DFT results

Pr3CoO6 (space group Cmc21, No. 36) by r2SCAN+U => volume of the unit cell (40 atoms) 614.8 Å³
Mn3CoB2 (space group Fmm2) by r2SCAN+rVV10 => unit cell volume 219.4 Å³, number of formula units Z 4
TaMoSi2 (space group Pmm2) by DFT-LDA => cell volume (4 atoms) 59.37 Å³
CaBiO3 (space group P21/c, No. 14) by r2SCAN meta-GGA => cell volume V (20 atoms) 287.4 Å³, volume per atom 14.37 Å³
scandium orthotantalate (ScTaO4) (space group Cmc21, No. 36) by MACE-MPA-0+D3(BJ) (machine-learned potential) => cell volume V 306.5 Å³, number of formula units Z 4, volume per atom 12.77 Å³
Ba(BrO3)2 (space group C2/c) by r2SCAN meta-GGA => unit-cell volume 653.8 Å³, number of formula units Z 4
TbAl2Ge2 (space group P-3m1) by r2SCAN+rVV10 => unit cell volume (Z = 1) 102.7 Å³
Hf2NbGeO8 (space group Cmmm, No. 65) by MACE-MPA-0 (machine-learned potential) => unit cell volume 287.9 Å³, number of formula units Z 2, volume per atom 12.00 Å³